DFT results

HISS predicts that InZnAu4Ca (No. 119) has a volume of the unit cell (14 atoms) of 273.2 Å³ and a volume per atom of 19.52 Å³.

rev-vdW-DF2 predicts that SnHf3S5Te3 (No. 156) has a volume of the unit cell (12 atoms) of 304.1 Å³.